Computed values

| Compound | Symmetry | Functional | Remark | Total spin moment [μB per formula unit] |
|---|---|---|---|---|
| Sc3InS6 | R3 | r²SCAN | - | 0.00 |
| CsFe12Si16O48 | C2, #5 | r2SCAN+U+rVV10 | - | 1.00 |
| TiVO3 | R3c, #161 | r2SCAN+rVV10 | - | 0.00 |
| InAl4Sb5 | I-4, #82 | r²SCAN | - | 0.00 |
| Cr3Si-type V3Ni | - | r²SCAN | - | 0.00 |
| MgOsH8 | I-42m, #121 | r²SCAN | - | 0.00 |
| MgSb2S4 | C2/m, #12 | r2SCAN+rVV10 | - | 0.00 |
| Mn4Se3Te | Pmm2, #25 | r2SCANh | - | 0.00 |
| Y2MnFePb2 | P-4m2, #115 | RPBE | another spin order may be lower | 6.47 |
| Zr3Pd | P4/mmm, #123 | PBE | - | 0.00 |
| V8Fe | I4/mmm | r²SCAN | - | 1.69 |
| hexagonal divanadium nitride | - | r²SCAN | - | 0.00 |
| Mn2CoPt5 | Pbam, #55 | r²SCAN | - | 0.00 |
| CuBeAl | Imma, #74 | r²SCAN | - | 0.00 |
| CaCuF4 | I41/a, #88 | r2SCAN+U | - | 0.00 |
| Mn3Ir25 | R3, #146 | r²SCAN | the magnetic order is undecided | 2.86 |
| Rb2SiS3 | C2/m, #12 | r2SCAN+rVV10 | - | 0.00 |
| Cs2TlI3 | Cmc21, #36 | PBE | - | 0.00 |
| BiIrO4 | C2/c, #15 | r²SCAN | - | 0.00 |
| sodium metaborate (NaBO2) | P63/m, #176 | r²SCAN | - | 0.00 |
| HfSnMoTe6 | P1, #1 | r2SCAN+rVV10 | - | 0.00 |
| ScTaCo2Sb2 | R3m, #160 | PBE | - | 0.00 |
| Ti2ZnN | Cmcm, #63 | r²SCAN | - | 0.00 |
| Ca2SbI | R-3m | r2SCAN+rVV10 | - | 0.00 |
| La4Fe3C5 | C2/m | r²SCAN | - | 0.00 |
| Zr2Ti2CoIrSi4 | C222, #21 | BLYP | another spin order may be lower | 1.15 |
| NaLiGa2Te4 | I-4 | r2SCANh | - | 0.00 |
| Sn3Sb2 | R-3m, #166 | r2SCAN+rVV10 | - | 0.00 |
| delafossite AgTaN2 | - | HSE06+D3 | - | 0.00 |
| Tl2CdSnTe4 | I-42m, #121 | r2SCAN+rVV10 | - | 0.00 |
| LaFe12B6 | R-3m, #166 | r²SCAN | - | 25.77 |
| CrNi2Ga2 | P4/nmm, #129 | r²SCAN | - | 0.00 |